First-principles data

compound; space group; system; method; remark; result
α-quartz SiO2; P3221; B on Si's site next to Mg on Si's site; DFT-r2SCAN; the host may rearrange around Mg_Si(0); "binding energy (positive if they attract) (B_Si(0) + Mg_Si(0) → B_Si–Mg_Si(0)) 2.42 eV; binding energy (positive if they attract) (B_Si(-1) + Mg_Si(0) → B_Si–Mg_Si(-1)) 1.23 eV"
rutile GeO2; P42/mnm, no. 136; oxygen divacancy (V(O)–V(O)); DFT-HSE06; v_O–v_O(+4) may not be converged; binding energy (positive if they attract) (v_O(+2) + v_O(+2) → v_O–v_O(+4)) -0.57 eV
rhombohedral AlLaO3; -; complex formed by a hafnium substitutional on aluminum and a nitrogen substitutional on oxygen (Hf(Al)–N(O)); DFT-r2SCAN; "Hf_Al–N_O(+5) is lower with its parts further apart; Hf_Al–N_O(+5) may not be converged"; binding energy (positive if they attract) (Hf_Al(+1) + N_O(+4) → Hf_Al–N_O(+5)) -1.08 eV
bixbyite In2O3; Ia-3, no. 206; complex formed by a magnesium substitutional on indium and a zinc substitutional on indium (Mg(In)–Zn(In)); DFT-HSE06; -; "binding energy (positive if they attract) (Mg_In(0) + Zn_In(0) → Mg_In–Zn_In(0)) 1.51 eV; binding energy (positive if they attract) (Mg_In(-1) + Zn_In(-1) → Mg_In–Zn_In(-2)) -0.37 eV"
wurtzite GaN; -; complex formed by a tin substitutional on gallium and a nitrogen interstitial (Sn(Ga)–N(i)); DFT-HSE06; -; "binding energy (positive if they attract) (Sn_Ga(+1) + N_i(+1) → Sn_Ga–N_i(+2)) -0.90 eV; binding energy (positive if they attract) (Sn_Ga(+1) + N_i(0) → Sn_Ga–N_i(+1)) -0.23 eV; binding energy (positive if they attract) (Sn_Ga(+1) + N_i(-1) → Sn_Ga–N_i(0)) 0.53 eV"
wurtzite AlN; P63mc, no. 186; complex formed by a hafnium substitutional on aluminum and hydrogen at an interstitial site (Hf(Al)–H(i)); DFT-r2SCAN; -; "binding energy (positive if they attract) (Hf_Al(+1) + H_i(+1) → Hf_Al–H_i(+2)) -0.40 eV; binding energy (positive if they attract) (Hf_Al(+1) + H_i(-1) → Hf_Al–H_i(0)) 1.30 eV; binding energy (positive if they attract) (Hf_Al(0) + H_i(-1) → Hf_Al–H_i(-1)) 0.79 eV"
monoclinic HfO2; -; complex formed by a scandium substitutional on hafnium and a tantalum substitutional on hafnium (Sc(Hf)–Ta(Hf)); DFT-r2SCAN; -; "binding energy (positive if they attract) (Sc_Hf(-1) + Ta_Hf(+1) → Sc_Hf–Ta_Hf(0)) 0.28 eV; binding energy (positive if they attract) (Sc_Hf(-1) + Ta_Hf(0) → Sc_Hf–Ta_Hf(-1)) 0.05 eV; binding energy (positive if they attract) (Sc_Hf(-1) + Ta_Hf(-1) → Sc_Hf–Ta_Hf(-2)) -0.15 eV"
beta-N4Si3; -; complex formed by a titanium substitutional on silicon and hydrogen at an interstitial site (Ti(Si)–H(i)); DFT-r2SCAN; -; "binding energy (positive if they attract) (Ti_Si(0) + H_i(+1) → Ti_Si–H_i(+1)) 0.08 eV; binding energy (positive if they attract) (Ti_Si(-1) + H_i(+1) → Ti_Si–H_i(0)) 0.90 eV; binding energy (positive if they attract) (Ti_Si(0) + H_i(-1) → Ti_Si–H_i(-1)) 0.96 eV; binding energy (positive if they attract) (Ti_Si(-1) + H_i(-1) → Ti_Si–H_i(-2)) -0.01 eV"
wurtzite ZnO; P63mc; Ga on Zn's site next to Mg on Zn's site; DFT-HSE06; -; binding energy (positive if they attract) (Ga_Zn(+1) + Mg_Zn(0) → Ga_Zn–Mg_Zn(+1)) -0.01 eV
HfO4Zr; Pc, no. 7; complex formed by a gallium substitutional on hafnium and a magnesium substitutional on hafnium (Ga(Hf)–Mg(Hf)), atomically ordered alloy; DFT-HSE06; -; binding energy (positive if they attract) (Ga_Hf(-1) + Mg_Hf(-2) → Ga_Hf–Mg_Hf(-3)) -0.19 eV
GaInO4Zn; P2/m, no. 10; complex formed by antisite zinc on the gallium sublattice and an indium-site vacancy (Zn(Ga)–V(In)), atomically ordered alloy; DFT-HSE06; "Zn_Ga–v_In(-4) can rearrange into a lower defect; Zn_Ga–v_In(-4) may not be converged; Zn_Ga–v_In can rearrange into a lower defect"; binding energy (positive if they attract) (Zn_Ga(-1) + v_In(-3) → Zn_Ga–v_In(-4)) -0.96 eV
zinc-blende SiGe; F-43m; B on Ge's site next to interstitial F, an ordered alloy; DFT-HSE06; "B_Ge–F_i(0) can rearrange into a lower defect; B_Ge–F_i can rearrange into a lower defect; F_i can rearrange into a lower defect"; "binding energy (positive if they attract) (Fermi level at mid-gap) 0.31 eV; binding energy (positive if they attract) (between neutral defects) 1.40 eV"
2H-MoS2; -; complex formed by a chlorine substitutional on sulfur and a niobium substitutional on molybdenum (Cl(S)–Nb(Mo)); DFT-r2SCAN; -; "binding energy (positive if they attract) (Cl_S(+1) + Nb_Mo(-1) → Cl_S–Nb_Mo(0)) 0.68 eV; binding energy (positive if they attract) (Cl_S(0) + Nb_Mo(-1) → Cl_S–Nb_Mo(-1)) 0.25 eV"
beta-Ga2O3; -; complex formed by a lithium substitutional on gallium and a silicon substitutional on gallium (Li(Ga)–Si(Ga)); PBE0; -; "binding energy (positive if they attract) (Li_Ga(0) + Si_Ga(+1) → Li_Ga–Si_Ga(+1)) 0.46 eV; binding energy (positive if they attract) (Li_Ga(-1) + Si_Ga(+1) → Li_Ga–Si_Ga(0)) 0.69 eV; binding energy (positive if they attract) (Li_Ga(-2) + Si_Ga(+1) → Li_Ga–Si_Ga(-1)) 0.97 eV"
cubic O3Y2; Ia-3, no. 206; complex formed by a silicon substitutional on yttrium and a zirconium substitutional on yttrium (Si(Y)–Zr(Y)); PBE0; -; "binding energy (positive if they attract) (Si_Y(+2) + Zr_Y(+1) → Si_Y–Zr_Y(+3)) -0.24 eV; binding energy (positive if they attract) (Si_Y(+1) + Zr_Y(+1) → Si_Y–Zr_Y(+2)) -0.07 eV; binding energy (positive if they attract) (Si_Y(-1) + Zr_Y(+1) → Si_Y–Zr_Y(0)) 0.57 eV; binding energy (positive if they attract) (Si_Y(-1) + Zr_Y(0) → Si_Y–Zr_Y(-1)) 0.63 eV; binding energy (positive if they attract) (Si_Y(-1) + Zr_Y(-1) → Si_Y–Zr_Y(-2)) 0.47 eV"
m-O2Zr; -; complex formed by a germanium substitutional on zirconium and fluorine at an interstitial site (Ge(Zr)–F(i)); PBE0; "Ge_Zr–F_i can rearrange into a lower defect; F_i can rearrange into a lower defect"; "binding energy (positive if they attract) (Ge_Zr(0) + F_i(-1) → Ge_Zr–F_i(-1)) 0.26 eV; binding energy (positive if they attract) (Ge_Zr(-2) + F_i(-1) → Ge_Zr–F_i(-3)) -0.02 eV"